First-principles data

Compound, Space group, Method, Result
rhombohedral Mo₂VP₃, "R32, no. 155", rMS-RPBEl, "conventional cell volume (hexagonal axes, 18 atoms) 251.9 Å³"
tetragonal FeCoYGe₂, "I4̄m2, no. 119", AM05, conventional cell volume 153.8 Å³; number of formula units Z 2
orthorhombic HgSnSe₂, "Pmmn, no. 59", r2SCAN+rVV10, conventional cell volume (8 atoms) 224.4 Å³
A15 RuCr₃, -, GGA-PBEsol, conventional cell volume 95.55 Å³; number of formula units Z 2